First-principles data

compound, method, interface energy [J/m²]
β-Ga₂O₃(100) contacted by AuGa, DFT (r2SCAN), 1.28